Computed values

When NiCoRu (Cm, No. 8) is calculated with DFT-PBEsol, the unit cell volume is 137.5 Å³, the number of atoms in the cell is 12 and the volume per atom is 11.46 Å³.

When SnFeY3 (Pm-3m, No. 221) is calculated with DFT (r2SCAN), the unit cell volume (Z = 1) is 132.0 Å³.

We ran DFT (r2SCAN) on Co9Ta2Hf (R-3m, No. 166) and found that its unit cell volume (hexagonal axes, Z = 3) is 438.1 Å³.

When AlB2-type ZrB2 (P6/mmm) is calculated with DFT (r2SCAN), the unit cell volume is 30.84 Å³, the number of atoms in the cell is 3 and the volume per atom is 10.28 Å³.

We ran DFT (r2SCAN) on Rb2TlGaS4 (I-42m) and found that its unit cell volume (16 atoms) is 432.0 Å³.

When Sn2Pb2HgTe5 (Cm) is calculated with DFT (r2SCAN), the unit cell volume is 662.2 Å³, the number of atoms in the cell is 20 and the volume per atom is 33.11 Å³.

We ran OFR2 on C15 Co2Ta (Fd-3m, No. 227) and found that its unit cell volume is 293.0 Å³ and its number of atoms in the cell is 24.

We ran PBEsol+D3(BJ) on AgBaSb (P-6m2, No. 187) and found that its unit cell volume is 260.4 Å³ and its number of atoms in the cell is 9.

When Li2BAsO4 (Cc, No. 9) is calculated with DFT (r2SCAN), the unit cell volume is 448.6 Å³, the number of formula units Z is 4 and the volume per atom is 14.02 Å³.

We ran DFT (r2SCAN) on Ag2BaSiS4 (I-42m, No. 121) and found that its unit cell volume (16 atoms) is 369.1 Å³.

We ran DFT-PBEsol on cubic perovskite MoBaO3 and found that its unit cell volume is 64.75 Å³ and its number of formula units Z is 1.

We ran DFT (r2SCAN) on AlMn3V2 (P4/mmm, No. 123) (remark: doubtful) and found that its unit cell volume (6 atoms) is 83.02 Å³.